{"formula": "Cd0.3125Mg0.6875Se/Hg0.1875Cd0.8125S0.625Se0.375 heterojunction grown on InP(001)", "xc": "HSE06 + SOC", "conduction-band offset (Hg0.1875Cd0.8125S0.625Se0.375 minus Cd0.3125Mg0.6875Se) [eV]": -0.988, "valence-band offset (Cd0.3125Mg0.6875Se minus Hg0.1875Cd0.8125S0.625Se0.375) [eV]": -0.323, "calculated band gap of Cd0.3125Mg0.6875Se [eV]": 2.694, "calculated band gap of Hg0.1875Cd0.8125S0.625Se0.375 [eV]": 1.383}
{"formula": "Y3RhIr2ZnSn2", "sg": "Amm2", "xc": "r²SCAN", "Re(ε) at 633 nm": 1.1, "imaginary relative permittivity (2nk) at 633 nm": 14}
{"formula": "Cs2Tl2Sb", "sg": "C2/c", "xc": "r2SCAN+rVV10", "Tl–Sb nearest-neighbor distance [Å]": 3.09, "Cs–Tl nearest-neighbor distance [Å]": 3.81}
{"formula": "GaSn2O3(BO3)", "sg": "P21/c", "xc": "r2SCAN+rVV10", "calculated direct gap E_g^dir [eV]": 0.28}
{"formula": "La12Fe6Sn", "sg": "Im-3", "xc": "r²SCAN", "N(E_F) [per eV per atom]": 0.95}
{"formula": "NiPtSi2", "sg": "P21/m", "case": "dilute boron atom occupying a silicon lattice site (BSi)", "xc": "r²SCAN", "remark": "with a chemical potential of -0.37 eV for the replaced atom", "E_sol relative to the pure solute element [eV]": 1.09}
{"formula": "MgCd2MnTe4", "sg": "I-4", "case": "(110) surface", "xc": "r²SCAN", "surface energy per unit area [J m-2]": 0.3}
{"formula": "Tb3ONSe2", "sg": "C2/m", "case": "C on N's site", "xc": "r2SCAN with HSE06 band edges", "remark": "4f levels left out", "triple donor level (2+/3+) above E_v [eV]": 0.32, "triple donor level (2+/3+) below E_c [eV]": 2.61, "double donor level (1+/2+) above E_v [eV]": 0.35, "double donor level (1+/2+) below E_c [eV]": 2.58, "donor level (0/1+) above E_v [eV]": 0.83, "donor level (0/1+) below E_c [eV]": 2.11}
{"formula": "ScZrRuRh", "sg": "P4mm", "case": "99Ru Mössbauer spectrum", "xc": "r²SCAN", "isomeric shift of ruthenium referred to Ru metal [mm/s]": -0.06, "Ru Mössbauer quadrupole coupling constant e²qQ [mm/s]": 0.11, "electric field gradient V_zz at Ru [×10²¹ V/m²]": 1.43, "EFG asymmetry (Ru)": 0.00}
{"formula": "Ca2PdP3", "sg": "P21/c", "xc": "r²SCAN", "E_f [eV per atom]": -1.0}
{"formula": "NaCuThSe3", "sg": "Cmcm", "xc": "r2SCAN+rVV10", "atomic volume [Å^3/atom]": 25}
{"formula": "AgSn(SO4)2", "sg": "R-3", "xc": "r²SCAN", "modulus of the sulfur nuclear quadrupole coupling e²Qq/h [MHz]": 5.19, "highest S NQR frequency [MHz]": 2.60}
{"formula": "NaCoRuCl6", "sg": "C2", "xc": "r2SCAN+U shifted to the HSE06 gap", "long-wavelength refractive index": 1.93, "clamped-ion dielectric permittivity ε(∞)": 3.74, "n at 589 nm": 2.15, "long-wavelength birefringence": 0.112, "birefringence at a wavelength of 589 nm": 0.275, "absorption threshold for vertical transitions at α = 1 μm⁻¹ [eV]": 2.08}
{"formula": "CuTi2O5", "sg": "C2/c", "case": "(510) face, terminated by 2 O (out of Ti2O4) over O, Ti2O (out of Ti2O4) and Ti2O4, from the bulk band edges", "xc": "r²SCAN", "surface IP [eV]": 6.8}
{"formula": "TiGeO4", "sg": "P21/c", "case": "aluminum atom occupying a titanium lattice site (AlTi)", "xc": "r2SCAN with HSE06 band edges", "remark": "further charges may be stable", "zero-phonon energy for electron capture at a centre of charge 0 [eV]": 2.81, "relaxation energy E_rel (electron capture, initial charge 0) [eV]": 0.97, "mean phonon energy E_ph for capture of an electron by the 0 charge state [meV]": 63, "lower-bound estimate of the Huang–Rhys parameter S for electron trapping in charge state 0": 15.2, "classical energy barrier to non-radiative electron capture by the defect in charge state 0 [eV]": 0.88, "peak emission energy E_em for electron capture at charge 0 (if radiative) [eV]": 1.85}
{"formula": "K2Os3WO12", "sg": "Cm", "xc": "r²SCAN", "VB1–VB2 splitting in the spin channel of the VBM [eV]": 0.01}
{"formula": "TiSnO3", "sg": "I4/m", "case": "oxygen vacancy (VO), site 8h at 0.05 0.76 0", "xc": "r2SCAN+rVV10 with HSE06 band edges", "remark": "further charges may be stable; By its imaginary polar vibration the perfect crystal would distort at 0 K, and these numbers are for the undistorted form", "double donor level (1+/2+) above E_v [eV]": 1.60, "double donor level (1+/2+) below E_c [eV]": 0.56, "donor level (0/1+) above E_v [eV]": 1.81, "donor level (0/1+) below E_c [eV]": 0.34}
{"formula": "Ga2CrMoO6", "sg": "C2/c", "case": "(001) surface, ending in 3 O over Ga, from the bulk band edges", "xc": "r2SCAN+U", "CBM depth below vacuum [eV]": 3.3}
{"formula": "ZnAl2B6", "sg": "P6/mmm", "xc": "PET-OMat-S (machine-learned potential)", "atomic volume [Å^3/atom]": 9}
{"formula": "Zn2Ga4Al3", "sg": "P3m1", "xc": "r²SCAN", "average Bader volume of Zn [Å^3]": 16.5, "average Bader volume of Ga [Å^3]": 17.9, "average Bader volume of Al [Å^3]": 14.9}
{"formula": "La4In3", "sg": "R-3", "xc": "r²SCAN", "E_f [eV per atom]": -0.6}
{"formula": "HgFePuO6", "sg": "P-31c", "xc": "HSE06", "magnitude of the largest Fe magnetic moment within atomic spheres [μB]": 3.99, "magnitude of the largest Pu magnetic moment within atomic spheres [μB]": 1.37}
{"formula": "Pt9CuSn2", "sg": "P4/mmm", "xc": "r²SCAN", "small-sphere absorption in water over the 400–700 nm range [μm²/μm³]": 12, "small-sphere absorption in water over the 700–1350 nm range [μm²/μm³]": 3.2}
{"formula": "ZnAl3", "sg": "P4/mmm", "xc": "PBEsol", "atomic volume [Å^3/atom]": 16}